Calculated properties

compound, theory, remark, valence offset (film less substrate) [eV], conduction offset (film less substrate) [eV], measured
Fd-3m Si(100) with a C2/m Ga2O3(100) overlayer, r2SCAN+rVV10 with dielectric-dependent hybrid r2SCAN band edges, this method missed its lab check, -4.01, 0.36, "the interface of Si with Ga2O3 (amorphous): valence band offset = 3.5 eV (Si's edge is the higher, amorphous Ga2O3, by PLD, XPS Kraut method), conduction band offset = 0.2 eV (Ga2O3's edge is the higher, amorphous Ga2O3, by PLD, XPS Kraut method)"